DFT results

Calculations on the thallium cerium uranium telluride Tl3CeU2Te6 (C2/m) with r2SCAN+rVV10 yield an energy above hull of 1 meV/atom, a cohesive energy of 4.18 eV/atom, a density of 7.64 g/cm³ and a formation energy with spin-orbit coupling of -0.917 eV/atom.
Calculations on the manganese zirconium oxide MnZrO3 (R-3) with r2SCAN+U yield an energy above hull of 40 meV/atom and a density of 5.23 g/cm³.
With r2SCAN+rVV10, we obtain for the barium vanadium selenide Ba3V2Se8 (R-3m) an energy above hull of 14 meV/atom, a cohesive energy of 4.44 eV/atom and a density of 5.00 g/cm³.
Calculations on RbSnSeS2 (P-1) with r2SCAN+rVV10 yield an energy above hull of 15 meV/atom, a cohesive energy of 3.45 eV/atom, a density of 3.96 g/cm³ and a formation energy with spin-orbit coupling of -0.815 eV/atom.